DFT results

At the TASK level, AgInSnSe$_{4}$ [I$\bar{4}$] shows a calculated TASK lowest direct band gap minus fundamental band gap of 0.00 eV.